Calculated properties

formula; space group; system; method; remark; result
BaTi4Se8; R-3m; -; r2SCAN+rVV10; -; "EFG tensor eigenvalue Vzz for Ba -9.55 ×10²¹ V/m²; (Vxx − Vyy)/Vzz at the Ba site 0.00; size of the Ba NMR quadrupolar coupling CQ 54.5 MHz; position of the highest-frequency peak in the barium NQR spectrum 27.2 MHz"
Ag2CdSiSe4; I-42m; -; PBE0; doubtful; calculated band-gap energy 2.05 eV
Au7P10I; P-62m; -; r2SCAN; -; "density of states effective mass for electrons 0.47 m_0; effective density of states in the conduction band at 300 K 8.2e+18 cm⁻³; E_CB2 − E_CB1 1.13 eV; mh* 0.63 m_0; hole DOS mass mdh 1.8 m_0; valence band effective density of states Nv at 300 K 6.2e+19 cm⁻³"
YMnPt6; P4/mmm; -; r2SCAN; -; "shear modulus G 76.3 GPa; Young modulus 203 GPa; Poisson's ratio ν 0.33; density 16.9 g/cm^3; B 202 GPa; universal anisotropy 0.35"
beta-zinc diphosphide; -; sulfur replacing phosphorus (S_{P}), 4e (0.38, 0.57, 0.72); HSE06; -; spectral width of the emission at T = 300 K (e⁻ capture, initial q = +1) 0.32 eV
Zr3Se; Pnma; dilute-limit Cu incorporation; r2SCAN; it replaces Se; "solution energy at the solubility limit 0.21 eV; volume difference relative to the pure host 1.4 Å³ per solute atom"
Ca2Cu2SbP; P-6m2; -; r2SCAN; -; calculated band-gap energy 0.00 eV
NaMoRe2O6; P-1; -; r2SCAN; -; V/N 11.0 Å^3/atom
InSbTe; P-3m1; -; r2SCAN+rVV10; -; B0 23 GPa
CaHfO3 (calcium hafnate); P4mm; -; r2SCAN; -; "maximum longitudinal piezoelectric modulus e 4.93 C/m²; absolute hydrostatic piezoelectric constant dh 10.3 pC/N; maximum g33 over all directions 158 mV m/N; square of the maximum thickness-mode electromechanical coupling factor 36.0 %; maximum thickness-shear-mode (TSM) coupling coefficient k² 95.2 %"
Mg2NiH4; C2/c; -; r2SCAN; -; "vibrational free energy F_vib at T = 50 K 127 meV atom⁻¹; vibrational free energy F_vib at T = 100 K 126 meV atom⁻¹; vibrational free energy F_vib at T = 200 K 119 meV atom⁻¹; vibrational free energy F_vib at T = 298 K 107 meV atom⁻¹; vibrational free energy F_vib at T = 600 K 43 meV atom⁻¹; vibrational free energy F_vib at T = 1000 K -87 meV atom⁻¹"
Tl2NiPt3Se6; P-3m1; -; HSE06; -; "calculated minimum direct energy gap 0.40 eV; calculated energy gap including spin-orbit interaction 0.18 eV; calculated smallest direct gap including spin–orbit coupling (SOC) 0.33 eV"
Ru; R-3m; (11-20) surface, 5.4 Å film; SG4; -; average DOS within approximately ±0.2 eV of the Fermi level 1.227 states/eV per atom
Hf2N2Se; P63/mmc; at 600 K; r2SCAN; -; "phonon frequency below which 50% of the heat is carried for a grain size of 100 nm 107 cm-1; phonon frequency below which 90% of the heat is carried for a grain size of 100 nm 192 cm-1"
FeCo4; C2/m; -; r2SCAN; -; "mean atoms-in-molecules (AIM) charge on Fe 0.20 e; mean atoms-in-molecules (AIM) charge on Co -0.05 e"
AuSi4Sb2; C2/m; biaxial ε∥ = -2%, (001) plane; r2SCAN; -; "average DOS within approximately ±0.2 eV of the Fermi level 0.257 states/eV per atom; ΔE vs. the undeformed cell 9.326 meV atom⁻¹; average in-plane stress (tensile positive) -3.554 GPa"
PrBi2O4I; P4/mmm; neutral Bi-on-I antisite, 32-atom cell; PBEsol; -; "mean outward NN displacement Δr around the defect -0.006 Å; maximum host-atom displacement 0.108 Å"
Tl3PuSb2Te6; C2/m; -; r2SCAN+rVV10; -; magnitude of the Pu spin magnetic moment with spin-orbit coupling 4.79 μB
BaMg(CO3)2 (barium magnesium carbonate); R-3; fluorine replacing oxygen (F_{O}); HSE06; further charges may be stable; "transition level (+1/-1) above Ev 3.43 eV; transition level (+1/-1) below Ec 2.83 eV"
Rb2CoV2O7; P-421m; -; r2SCAN+U; -; site-resolved magnetic moment (Co) 2.50 μB
La6In5Bi; Immm; -; r2SCAN; -; "n(La 5d) per atom summed over filled states 2.2; EF-referenced center of mass of the occupied La 5d partial DOS -1.78 eV; n(La 4f) per atom summed over filled states 0.1; EF-referenced center of mass of the occupied La 4f partial DOS -1.09 eV; n(In 5s) per atom summed over filled states 1.2; EF-referenced center of mass of the occupied In 5s partial DOS -5.35 eV"
WO3 (tungsten trioxide); P21/c; interstitial iron atom (Fe_{i}); HSE06; further charges may be stable; "zero-phonon line for hole capture in charge state +2 2.10 eV; structural relaxation energy after a defect of charge +2 captures a hole 1.19 eV; average phonon energy ⟨ħω⟩ for hole trapping at a defect of charge +2 64 meV; lower-bound estimate of the Huang–Rhys parameter S for hole trapping in charge state +2 18.5; classical barrier for nonradiative hole capture in charge state +2 0.18 eV; emission peak energy for radiative hole capture in charge state +2 0.91 eV"
Ag(C4H4N2)(NO2); C2/c; -; r2SCAN with spin–orbit coupling; -; "intrinsic σ/τ along the most conductive axis at 900 K 0.00024 ×10¹⁸ per Ω m s; σ2/τ (undoped, 900 K) 0.00021 ×10¹⁸ per Ω m s; undoped conductivity-to-relaxation-time ratio in the third most conductive principal direction at 900 K 0.00017 ×10¹⁸ per Ω m s"
Ba3MgSi2O8; P-3; hole transport; HSE06 with spin–orbit coupling; The holes are so heavy that they may hop rather than move in bands, which the calculation assumes; "maximum power factor per unit relaxation time (PF/τ) at 300 K 9.0 ×10¹⁰ W/(m K² s); maximum power factor per unit relaxation time (PF/τ) at 600 K 14 ×10¹⁰ W/(m K² s); maximum power factor per unit relaxation time (PF/τ) at 900 K 17 ×10¹⁰ W/(m K² s)"